First-principles data

trigonal zirconium(IV) telluride (#164), two-dimensional crystal, 1-layer; DFT-LDA (remark: doubtful: it includes the strain energy of another functional's geometry); E_f -0.80 eV/atom
rhombohedral zinc silicon nitride (#160), under biaxial strain of -4.5% in the (0001) plane; GGA-PBEsol; (0001) out-of-plane strain 2.433 %
cubic barium zinc hydride (Ba2ZnH6) (#225), gap: own, wavelength: 589, thickness: 500; r²SCAN with independent particles and LDA's gap, at 589 nm; refractive index at 589 nm 2.72; refractive-index anisotropy at 589 nm 0.000
tetragonal Sr2TeS (#123); GGA-PBEsol; bulk modulus K 42 GPa
tetragonal lithium lutetium yttrium oxide (Li4Lu3YO8) (#115); r²SCAN; mass per unit volume 6.64 g/cc; energy above the lowest-energy combination of other phases 13 meV atom⁻¹; energy of cohesion 6.05 eV/atom
Ge2TeSe (R-3m), gap: G0W0, wavelength: 1064, thickness: 500; r²SCAN with independent particles and G0W0's gap; spread in the absorption edge across light polarizations 0.00 eV; theoretical maximum solar cell efficiency for a film 500 nm thick 10.4 %; ion-clamped dielectric constant within the independent-particle approximation (IPA) 19.45
EuGe2-type barium silicide(01-11) surface; GGA-PBE; work function 3.29 eV
rock-salt CsF (Fm-3m); HSE06@PBE; calculated band gap E_g 7.49 eV [measured: band gap 10.0 eV]
triclinic silver manganese oxide (AgMnO3) (#2); r²SCAN+U; net spin moment 0.40 Bohr magnetons per atom
monoclinic TiNa2O2S (#15); the RPA on the volume (on PBEsol's orbitals); V_0 (RPA) 16.95 Å³ per atom
TiZr2TaSi4 (Pmm2), +2.4% uniaxial strain along [010]; GGA-PBE; calculated band gap E_g 0.00 eV
2H graphite (carbon), ε_biax = +1% in the (0001) plane, all other strains zero; rev-vdW-DF2; calculated band gap E_g 0.00 eV [measured: unstrained C (graphite, P63/mmc): band gap 0.0 eV (0 K)]